{"compound": "Rb2Ga2As2O", "space_group": "C2/m", "method": "optB88-vdW", "conventional cell volume (14 atoms) [Å³]": 349.9}
{"compound": "tetragonal S2V3", "space_group": "I4/mmm, tetragonal", "method": "rVV10", "conventional cell volume [Å³]": 152.2, "number of formula units Z": 2}
{"compound": "CuTl2Se", "space_group": "P4/nmm", "method": "r2SCAN meta-GGA", "conventional cell volume (8 atoms) [Å³]": 200.2}
{"compound": "orthorhombic Cu3La4Pt", "space_group": "Pmm2, orthorhombic", "method": "r2SCAN meta-GGA", "conventional cell volume (Z = 1) [Å³]": 201.8}